At the DFT (r2SCAN) level, CaNi$_{2}$Al$_{5}$ [Immm] shows a states at the Fermi level of 0.33 per eV per atom.
At the DFT (r2SCAN) level, ScNi$_{9}$Ge$_{2}$ [P4/mmm] shows a states at the Fermi level of 0.61 per eV per atom.
According to DFT (r2SCAN), YZnAl3 [I4mm] has a states at the Fermi level of 0.32 per eV per atom.
According to DFT (r2SCAN), CaYCu$_{10}$ [Pmmm] has a states at the Fermi level of 0.47 per eV per atom.
At the DFT (r2SCAN) level, SrMg$_{4}$Zn [Pmma] shows a states at the Fermi level of 0.45 per eV per atom.
At the DFT (r2SCAN) level, Mg8Ga2Sn [C2/m] shows a states at the Fermi level of 0.28 per eV per atom.
At the r²SCAN+rVV10 level, CaAuSb [R3m] shows a states at the Fermi level of 0.17 per eV per atom.
At the r²SCAN+rVV10 level, La$_{4}$Bi$_{2}$N$_{2}$S [C2/m] shows a states at the Fermi level of 0.22 per eV per atom.
According to DFT (r2SCAN), YZrCu$_{2}$Ga$_{2}$ [P-6m2] has a states at the Fermi level of 0.38 per eV per atom.
According to DFT (r2SCAN), PtGe [C2/m] has a states at the Fermi level of 0.27 per eV per atom.
At the DFT (r2SCAN) level, Ba$_{2}$In$_{3}$Ge [Cm] shows a states at the Fermi level of 0.39 per eV per atom.
According to DFT (r2SCAN), EuTc(PO$_{4}$)$_{2}$ [C2/m] has a states at the Fermi level of 0.28 per eV per atom.
According to DFT (r2SCAN), CrMn$_{3}$Pd$_{12}$ [P4/mmm] has a states at the Fermi level of 0.89 per eV per atom.
According to DFT (r2SCAN), Nb5SnGe2 [I4/mcm] has a states at the Fermi level of 0.47 per eV per atom.
At the DFT (r2SCAN) level, Ca$_{3}$Au$_{8}$Bi [P3m1] shows a states at the Fermi level of 0.31 per eV per atom.
At the r²SCAN+rVV10 level, CuAuTe$_{2}$ [I-42d] shows a states at the Fermi level of 0.67 per eV per atom.